arsenopyrite-type IrN₂
functional: r2SCAN, harmonic, at constant volume
isochoric heat capacity at 298 K from r2SCAN harmonic lattice dynamics: 44.7 J/(mol K)

D023 HfAl₃ (I4/mmm, No. 139)
functional: r2SCAN, harmonic, at constant volume
isochoric heat capacity at 298 K from r2SCAN harmonic lattice dynamics: 88.8 J/(mol K)

blue gold (AuIn₂)
functional: r2SCAN, harmonic, at constant volume
isochoric heat capacity at 298 K from r2SCAN harmonic lattice dynamics: 73.5 J/(mol K)

CsCl-type TmAu
functional: r2SCAN, harmonic, at constant volume
isochoric heat capacity at 298 K from r2SCAN harmonic lattice dynamics: 49.4 J/(mol K)